Calculated properties

Rb2HgSe2 in Pbam by r²SCAN+rVV10 -> total magnetic moment 0.00 μB per formula unit
Sc4AsP2 in Cmcm by DFT (r2SCAN) -> total magnetic moment 0.00 μB per formula unit
MgMn3S4 in P-4m2 by DFT (PBE) -> total magnetic moment 0.00 μB per formula unit
WVSeTe3 in P3m1 by optB88-vdW (remark: another spin order may be lower) -> total magnetic moment 0.82 μB per formula unit
Sr2CoO3 in P42/mcm by DFT (r2SCAN) (remark: the magnetic order is undecided) -> total magnetic moment 0.00 μB per formula unit
Mg2C3 (dimagnesium tricarbide) in Pnnm by DFT (r2SCAN) -> total magnetic moment 0.00 μB per formula unit
AgNi2O4 in P2/m by DFT (r2SCAN) (remark: the magnetic order is undecided) -> total magnetic moment 1.00 μB per formula unit
FeIn2TiO6 in P-6m2 by DFT (PBEsol) (remark: another spin order may be lower) -> total magnetic moment 4.6 μB per formula unit
Cs2SnSe3 in C2/m by DFT (r2SCAN) -> total magnetic moment 0.00 μB per formula unit
Mo2CrB2 in P4/mbm by DFT (PBEsol) -> total magnetic moment 0.00 μB per formula unit
Li2Ca(CO3)2·2H2O in P21/c by r²SCAN+rVV10 -> total magnetic moment 0.00 μB per formula unit
RbAg2VS4 in I-42m by DFT (PBE) -> total magnetic moment 0.00 μB per formula unit